## Fm-3m LuS(100) on Pmc21 AlGaN2(100) [wurtzite (11-20)]
r²SCAN+rVV10 results
remark: this method failed a lab check: work of separation
work of separation per unit area: 2.33 J/m²

## cubic K2O(110) on top of perovskite CaSnO3(100)
r²SCAN+rVV10 results
work of separation per unit area: 1.24 J/m²
shortest interatomic distance across the interface: 2.03 Å
interface dipole potential step ΔV: -1.80 eV

## cubic Rb3AuO(110) on top of CdSb-type ZnAs(010)
r²SCAN+rVV10 results
work of separation per unit area: 0.37 J/m²
shortest interatomic distance across the interface: 3.45 Å

## P21/m Ta2Se3(10-1) on Pm-3m FeNi3(110)
r²SCAN+rVV10 results
work of separation per unit area: 1.74 J/m²
shortest interatomic distance across the interface: 2.31 Å
contact potential: 0.145 eV

## tetragonal MgF2(101) on top of tetragonal FeF2(101)
r²SCAN+rVV10 results
work of separation per unit area: 1.69 J/m²
shortest interatomic distance across the interface: 1.98 Å
interface dipole potential step ΔV: -0.111 eV

## hexagonal Zr(0001) on top of cubic GaP(110)
r²SCAN+rVV10 results
remark: this method failed a lab check: work of separation
work of separation per unit area: 2.78 J/m²

## F-43m InAs(100) on Fdd2 Sr3As4(110)
r²SCAN+rVV10 results
work of separation per unit area: 1.28 J/m²
shortest interatomic distance across the interface: 2.43 Å
interface dipole potential step ΔV: 1.13 eV

## tetragonal Hf3Ge2(110) on top of GaSe(0001) [P63/mmc]
r²SCAN+rVV10 results
remark: this method failed a lab check: work of separation
work of separation per unit area: 1.29 J/m²

## orthorhombic SrGd2O4(001) on top of cubic SiGe(110)
r²SCAN+rVV10 results
work of separation per unit area: 1.47 J/m²
shortest interatomic distance across the interface: 1.71 Å
interface dipole potential step ΔV: -1.96 eV

## tetragonal TiGa3(112) on top of tetragonal WO3(001), fit 2
r²SCAN+rVV10 results
remark: this method failed a lab check: work of separation
work of separation per unit area: 1.53 J/m²

## orthorhombic GeSe(100) on top of monoclinic Bi2In4S9(001), fit 2
r²SCAN+rVV10 results
work of separation per unit area: 0.426 J/m²
shortest interatomic distance across the interface: 2.66 Å
interface dipole potential step ΔV: 0.0483 eV

## rhombohedral ZrCl2(0001) on top of SiO2(101) [P41212]
r²SCAN+rVV10 results
work of separation per unit area: 0.31 J/m²
shortest interatomic distance across the interface: 2.72 Å
interface dipole potential step ΔV: -2.92 eV

## P63/mmc CrSb(10-10) on P63/mmc Zr(0001)
r²SCAN+rVV10 results
work of separation per unit area: 2.78 J/m²
shortest interatomic distance across the interface: 2.87 Å
contact potential: 0.52 eV

## fcc Pt(110) on top of orthorhombic YGe(001), fit 4
r²SCAN+rVV10 results
work of separation per unit area: 4.56 J/m²
shortest interatomic distance across the interface: 2.39 Å
contact potential: 2.17 eV

## orthorhombic YGe(010) on top of orthorhombic SrCaGe(001)
r²SCAN+rVV10 results
remark: this method failed a lab check: work of separation
work of separation per unit area: 1.21 J/m²

## P21/c MoO2(100) on I4/mcm W2B(101), fit 2
r²SCAN+rVV10 results
work of separation per unit area: 2.80 J/m²
shortest interatomic distance across the interface: 1.93 Å
contact potential: -0.178 eV

## Pnma CoB(001) on Fm-3m Cu(111), fit 2
r²SCAN+rVV10 results
work of separation per unit area: 3.47 J/m²
shortest interatomic distance across the interface: 2.05 Å
contact potential: -0.0759 eV

## Pmmn RuB2(110) on R-3m RbHoO2(10-11)
r²SCAN+rVV10 results
remark: this method failed a lab check: work of separation
work of separation per unit area: 0.31 J/m²

## SbAsO3 in bilayer form
r²SCAN+rVV10 results
separation energy per unit area: 0.37 J/m²
tangential stiffness: 34.9 GPa/nm
spacing between the closest atomic planes of the two layers: 2.397 Å

## orthorhombic Ge2ON2(110) on top of hexagonal ZnO(11-20)
r²SCAN+rVV10 results
work of separation per unit area: 2.24 J/m²
shortest interatomic distance across the interface: 1.80 Å
interface dipole potential step ΔV: 0.302 eV

## cubic AgBr(110) on top of trigonal SiO2(01-11)
r²SCAN+rVV10 results
work of separation per unit area: 0.274 J/m²
shortest interatomic distance across the interface: 2.06 Å
interface dipole potential step ΔV: 0.345 eV

## hexagonal PtSb(10-11) on top of rutile CoF2(110)
r²SCAN+rVV10 results
remark: this method failed a lab check: work of separation
work of separation per unit area: 0.80 J/m²

## tetragonal Bi2OS2(001) on top of cubic CaF2(111)
r²SCAN+rVV10 results
work of separation per unit area: 0.294 J/m²
shortest interatomic distance across the interface: 2.93 Å
interface dipole potential step ΔV: 0.185 eV

## P3121 Te(10-10) on I-4 ZnIn2Se4(001)
r²SCAN+rVV10 results
work of separation per unit area: 0.50 J/m²
shortest interatomic distance across the interface: 2.85 Å
interface dipole potential step ΔV: -0.40 eV

## Fm-3m CaO(100) on Pmc21 ScAlN2(010) [wurtzite (10-10)]
r²SCAN+rVV10 results
work of separation per unit area: 1.35 J/m²
shortest interatomic distance across the interface: 2.19 Å
interface dipole potential step ΔV: -0.929 eV

## monoclinic Ca3V2O8(100) on top of monoclinic GeS2(001)
r²SCAN+rVV10 results
work of separation per unit area: 0.41 J/m²
shortest interatomic distance across the interface: 1.88 Å
interface dipole potential step ΔV: -0.82 eV

## fcc Cu(111) on top of hexagonal Mg(0001)
r²SCAN+rVV10 results
work of separation per unit area: 2.38 J/m²
shortest interatomic distance across the interface: 2.48 Å
contact potential: 1.11 eV

## D03 LaMg3(110) on top of cubic CaF2(110)
r²SCAN+rVV10 results
remark: this method failed a lab check: work of separation
work of separation per unit area: 0.686 J/m²

## ferroelectric orthorhombic ZrO2(110) on top of cubic In2O3(110)
r²SCAN+rVV10 results
work of separation per unit area: 3.00 J/m²
shortest interatomic distance across the interface: 2.07 Å
interface dipole potential step ΔV: 0.154 eV

## fluorite-type NiSi2(111) on top of orthorhombic Ca2SiO4(100)
r²SCAN+rVV10 results
remark: this method failed a lab check: work of separation
work of separation per unit area: 0.80 J/m²

## P213 CoSi(100) on Fm-3m CaO(100)
r²SCAN+rVV10 results
remark: this method failed a lab check: work of separation
work of separation per unit area: 0.96 J/m²

## Ni(001)/ZrSiO4(101)
r²SCAN+rVV10 results
remark: this method failed a lab check: a work of adhesion's change between two substrates
interface separation energy: 1.53 J/m²
work of adhesion (limited to the metal's work of cohesion): 1.53 J/m²
contact angle θ: 118 °